At the PET-OMAD-S (machine-learned potential) level, ordered CdS₀.₅Te₀.₅ (P4̄m2) shows a lowest Γ-point phonon frequency excluding acoustic modes (imaginary reported as negative) of 39.82 cm-1, a direction-averaged CLTE at 300 K of 2.892 10⁻⁶/K, a thermodynamic Grüneisen parameter γth at 300 K of 0.308, a heat capacity Cp at 300 K of 47.74 J/(mol K) and an entropy at 298.15 K of 85.08 J/(mol K).

According to PET-MAD, harmonic (on a structure that the potential relaxed and DFT didn't), K₃BaHTe₂ (I4mm) (element: Ba) has an upper-to-lower edge frequency ratio of the lowest phonon band gap (machine-learning potential, 1 if no gap) of 3.86, an EZP (ML potential) of 33.6 meV atom⁻¹, a vibrational entropy at 298 K from a machine-learning potential of 289.1 J/(mol K), a harmonic heat capacity at 298 K by a learned potential of 156.8 J/(mol K), a MLIP-predicted mean barium phonon frequency of 71 cm-1 and an rms displacement of Ba along one axis at 298 K from a machine-learned potential of 0.129 Å.

According to PBEsol, the calcium magnesium germanide CaMg₇Ge₄ (P4̄3m) has a direction-averaged CLTE at 300 K of 15.67 10⁻⁶/K, a thermodynamic Grüneisen parameter γth at 300 K of 1.373, a heat capacity Cp at 300 K of 284.5 J/(mol K) and an entropy at 298.15 K of 368.5 J/(mol K).

According to a learned potential, harmonic, on a structure that the potential relaxed and DFT didn't, CaLaPdH5 (I4mm) (element: H) has an upper-to-lower edge frequency ratio of the lowest phonon band gap (machine-learning potential, 1 if no gap) of 1.04, an EZP (ML potential) of 110.0 meV atom⁻¹, a vibrational entropy at 298 K from a machine-learning potential of 131.2 J/(mol K), a MLIP-predicted mean hydrogen phonon frequency of 867 cm-1 and an rms displacement of H along one axis at 298 K from a machine-learned potential of 0.157 Å.

According to a learned potential, harmonic, on a structure that the potential relaxed and DFT didn't, L21 Ni₂MnGe has an upper-to-lower edge frequency ratio of the lowest phonon band gap (machine-learning potential, 1 if no gap) of 1.11, an EZP (ML potential) of 31.3 meV atom⁻¹ and a vibrational entropy at 298 K from a machine-learning potential of 133.6 J/(mol K).

According to PBEsol, the sodium lithium cobalt oxide Na₂LiCo₃O₆ (C2/m) has a direction-averaged CLTE at 300 K of 13.39 10⁻⁶/K, a thermodynamic Grüneisen parameter γth at 300 K of 1.742, a heat capacity Cp at 300 K of 226.9 J/(mol K) and an entropy at 298.15 K of 179.5 J/(mol K).

According to r2SCAN, harmonic, at constant volume, intermetallic ScPtAl (P6̄2m) has a constant-volume heat capacity at 298 K (r2SCAN, harmonic approximation) of 69.3 J/(mol K).

At the PBEsol, quasi-harmonic to first order, at constant pressure level, the hafnium molybdenum antimonide HfMoSb₄ (Cm) shows a Cp at 300 K (PBEsol) of 146.4 J/(mol K).

According to r2SCAN, harmonic, LiBeBO₃ (P1̄) has a first phonon band gap edge ratio from r2SCAN (upper/lower, 1 when there is no gap) of 1.05, a zero-point energy EZP from r2SCAN phonons of 112.4 meV atom⁻¹ and a S_vib(298 K, r2SCAN) of 63.6 J/(mol K).

At the PBEsol level, HfGeO₄ (I4₁/a) shows a lowest Γ-point phonon frequency excluding acoustic modes (imaginary reported as negative) of 142.1 cm-1, a direction-averaged CLTE at 300 K of 4.365 10⁻⁶/K, a thermodynamic Grüneisen parameter γth at 300 K of 1.043, a heat capacity Cp at 300 K of 108.72 J/(mol K) and an entropy at 298.15 K of 101.16 J/(mol K).

According to a learned potential, harmonic, at constant volume, on a structure that the potential relaxed and DFT didn't, intermetallic Na₂Mg₅Cu₄ (I4/mmm) (element: Na) has a harmonic heat capacity at 298 K by a learned potential of 260 J/(mol K).

According to r2SCAN, quasi-harmonic to first order, at constant pressure, with the electrons' part, if any, LuCrB4 (Pbam) has a heat capacity at constant pressure at 300 K (r2SCAN) of 95.4 J/(mol K).

At the PET-OMAD-S (machine-learned potential) level, intermetallic LiRuAl₂ (Fm3̄m) shows a lowest Γ-point phonon frequency excluding acoustic modes (imaginary reported as negative) of 226.0 cm-1, a direction-averaged CLTE at 300 K of 11.84 10⁻⁶/K, a thermodynamic Grüneisen parameter γth at 300 K of 1.565, a heat capacity Cp at 300 K of 87.04 J/(mol K) and an entropy at 298.15 K of 94.76 J/(mol K).

At the r2SCAN, quasi-harmonic to first order, at constant pressure, with the electrons' part, if any level, SmNbO4 (P2/c) shows a heat capacity at constant pressure at 300 K (r2SCAN) of 115.8 J/(mol K).

According to PBEsol, pyrite-type RhSe₂ (Pa3̄) has a lowest Γ-point phonon frequency excluding acoustic modes (imaginary reported as negative) of 62.73 cm-1, a direction-averaged CLTE at 300 K of 7.330 10⁻⁶/K, a thermodynamic Grüneisen parameter γth at 300 K of 1.347, a heat capacity Cp at 300 K of 72.87 J/(mol K) and an entropy at 298.15 K of 100.86 J/(mol K).

According to PET-MAD, harmonic (on a structure that the potential relaxed and DFT didn't), the barium strontium tin nitride Ba₂SrSnN (R3̄m) has an upper-to-lower edge frequency ratio of the lowest phonon band gap (machine-learning potential, 1 if no gap) of 1.12, an EZP (ML potential) of 22.1 meV atom⁻¹, a vibrational entropy at 298 K from a machine-learning potential of 223.5 J/(mol K) and a harmonic heat capacity at 298 K by a learned potential of 120.0 J/(mol K).

According to PBEsol, cubic Laves phase YNi₂ has a lowest Γ-point phonon frequency excluding acoustic modes (imaginary reported as negative) of 131.4 cm-1, a direction-averaged CLTE at 300 K of 12.06 10⁻⁶/K, a thermodynamic Grüneisen parameter γth at 300 K of 1.767, a heat capacity Cp at 300 K of 73.44 J/(mol K) and an entropy at 298.15 K of 100.44 J/(mol K).

At the a learned potential, harmonic, at constant volume, on a structure that the potential relaxed and DFT didn't level, La₂IClO₆ (P1) (element: I) shows a harmonic heat capacity at 298 K by a learned potential of 193 J/(mol K).

At the PBEsol, harmonic, at constant volume level, the magnesium rhodium arsenide Mg₃Rh₄As (Im3̄m) (element: As) shows a constant-volume heat capacity at 298 K (PBEsol, harmonic approximation) of 181.6 J/(mol K).

At the PBEsol, harmonic level, the lanthanum nickel oxide LaNiO₃ (R3̄c) (element: Ni) shows an edge ratio ν_high/ν_low of the lowest-frequency vibrational band gap calculated with PBEsol (1 if no gap opens) of 1.02, a ZPE (PBEsol) of 54.5 meV atom⁻¹, a S_vib (298 K, PBEsol) of 113.5 J/(mol K), a constant-volume heat capacity at 298 K (PBEsol, harmonic approximation) of 103.5 J/(mol K), a PBEsol nickel phonon band center of 281 cm-1 and a PBEsol rms displacement of Ni along one axis at 298 K of 0.060 Å.

According to PBEsol, harmonic, the barium holmium nickel oxide BaHoNi₂O₆ (R3) has an edge ratio ν_high/ν_low of the lowest-frequency vibrational band gap calculated with PBEsol (1 if no gap opens) of 1.2, a ZPE (PBEsol) of 54.6 meV atom⁻¹ and a S_vib (298 K, PBEsol) of 222 J/(mol K).

At the a learned potential, harmonic, at constant volume, on a structure that the potential relaxed and DFT didn't level, the sodium platinum chloride Na₂PtCl₆ (P2₁/c) (element: Na) shows a harmonic heat capacity at 298 K by a learned potential of 207.9 J/(mol K).

At the PET-OMAD-S (machine-learned potential) level, the strontium palladium silicide SrPd₂Si₂ (I4/mmm) shows a lowest Γ-point phonon frequency excluding acoustic modes (imaginary reported as negative) of 110.3 cm-1, a direction-averaged CLTE at 300 K of 14.27 10⁻⁶/K, a thermodynamic Grüneisen parameter γth at 300 K of 1.913, a heat capacity Cp at 300 K of 118.85 J/(mol K) and an entropy at 298.15 K of 164.05 J/(mol K).

At the a learned potential, harmonic, on a structure that the potential relaxed and DFT didn't level, the lanthanum nickel antimonide LaNi₄Sb₄ (Cmcm) (element: La) shows an upper-to-lower edge frequency ratio of the lowest phonon band gap (machine-learning potential, 1 if no gap) of 1.03, an EZP (ML potential) of 25.6 meV atom⁻¹, a vibrational entropy at 298 K from a machine-learning potential of 349.2 J/(mol K), a MLIP-predicted mean lanthanum phonon frequency of 108 cm-1 and an rms displacement of La along one axis at 298 K from a machine-learned potential of 0.089 Å.

At the PET-OMAD-S (machine-learned potential) level, intermetallic AlRh (R3̄m) shows a direction-averaged CLTE at 300 K of 9.530 10⁻⁶/K, a thermodynamic Grüneisen parameter γth at 300 K of 1.921, a heat capacity Cp at 300 K of 45.40 J/(mol K) and an entropy at 298.15 K of 51.30 J/(mol K).

As measured, CaCN2 (R-3m) has a heat capacity of 83.24 J/(mol K) (298.15 K). According to PBEsol, CaCN₂ (R3̄m) has a lowest Γ-point phonon frequency excluding acoustic modes (imaginary reported as negative) of 249.3 cm-1, a direction-averaged CLTE at 300 K of 9.143 10⁻⁶/K, a basal-plane linear expansion coefficient α⊥ at 300 K of 13.48 10⁻⁶/K, a linear thermal expansion coefficient parallel to the c axis at 300 K of 0.467 10⁻⁶/K, a thermodynamic Grüneisen parameter γth at 300 K of 0.959 and a heat capacity Cp at 300 K of 68.92 J/(mol K).

At the a learned potential, harmonic, on a structure that the potential relaxed and DFT didn't level, the lutetium gallium oxide Lu₃GaO₆ (R3̄) shows an upper-to-lower edge frequency ratio of the lowest phonon band gap (machine-learning potential, 1 if no gap) of 1.04, an EZP (ML potential) of 62.2 meV atom⁻¹ and a vibrational entropy at 298 K from a machine-learning potential of 204 J/(mol K).

According to PBEsol, harmonic, at constant volume, intermetallic LuAuAl (P6̄2m) (element: Au) has a constant-volume heat capacity at 298 K (PBEsol, harmonic approximation) of 71.1 J/(mol K).

At the a learned potential, harmonic, on a structure that the potential relaxed and DFT didn't level, the thallium copper zirconium sulfide Tl₂Cu₂ZrS₄ (C2/m) (element: Tl) shows an upper-to-lower edge frequency ratio of the lowest phonon band gap (machine-learning potential, 1 if no gap) of 1, an EZP (ML potential) of 29.5 meV atom⁻¹, a vibrational entropy at 298 K from a machine-learning potential of 347.4 J/(mol K), a MLIP-predicted mean thallium phonon frequency of 45 cm-1 and an rms displacement of Tl along one axis at 298 K from a machine-learned potential of 0.148 Å.

According to PBEsol, harmonic, the scandium gold silicide ScAuSi (F4̄3m) (element: Au) has an edge ratio ν_high/ν_low of the lowest-frequency vibrational band gap calculated with PBEsol (1 if no gap opens) of 1.71, a ZPE (PBEsol) of 37.2 meV atom⁻¹, a S_vib (298 K, PBEsol) of 91.2 J/(mol K), a PBEsol gold phonon band center of 101 cm-1, an Au-sublattice mean force constant with the PBEsol functional of 153 N/m and a PBEsol rms displacement of Au along one axis at 0 K of 0.0321 Å.

According to PBEsol, quasi-harmonic to first order, at constant pressure, the zinc aluminum sulfide ZnAl₂S₄ (I4̄2m) has a Cp at 300 K (PBEsol) of 150.5 J/(mol K).

At the a learned potential, harmonic, on a structure that the potential relaxed and DFT didn't level, intermetallic NbBi₄ (P4/mcc) shows an upper-to-lower edge frequency ratio of the lowest phonon band gap (machine-learning potential, 1 if no gap) of 1.14, an EZP (ML potential) of 16.0 meV atom⁻¹ and a vibrational entropy at 298 K from a machine-learning potential of 256.5 J/(mol K).